Formula	Symmetry	Theory	Result
ZrSiC₂	R3m, no. 160	PET-OMAD-S (machine-learned potential)	unit cell volume (hexagonal axes, 12 atoms) 158.6 Å³
BaCa₃F₄Cl₄	I4mm, no. 107	PET-MAD-S 1.6 (machine-learned potential)	volume of the conventional unit cell 455.7 Å³; number of atoms in the cell 24
Mg₂YAs₂	P3̄m1, no. 164	GGA-PBEsol	conventional cell volume 109.1 Å³; number of atoms in the cell 5; volume per atom 21.82 Å³
Ga₇P₄Sb₃	R3, no. 146	r2SCAN+SOC	unit cell volume (hexagonal axes, Z = 3) 988.5 Å³
Na2CdGe2S6	Cc	r2SCAN+D4	unit cell volume (44 atoms) 1051 Å³; volume per atom 23.89 Å³
TaNbP₂	Imm2, no. 44	GGA-PBE	conventional cell volume 127.8 Å³; number of atoms in the cell 8
Fe₄Ni	R3̄m, no. 166	r²SCAN	volume of the unit cell (hexagonal axes) 177.4 Å³; number of formula units Z 3
beta-W-type Nb₃In	-	rev-vdW-DF2	cell volume 150.4 Å³; number of atoms in the cell 8
GeBi₂S₂Te₂	R3m, no. 160	rev-vdW-DF2	unit cell volume (hexagonal axes) 578.1 Å³; number of formula units Z 3
rutile SnO₂	P4₂/mnm, no. 136	GGA-PBE	cell volume V (6 atoms) 78.12 Å³
Ca₃Co(SeO₃)₄	I4₁/a, no. 88	r2SCAN+U	cell volume V (Z = 4) 1300 Å³
Hf₆Co₁₆Si₇	Fm3̄m, no. 225	r²SCAN	unit cell volume 1443 Å³; number of formula units Z 4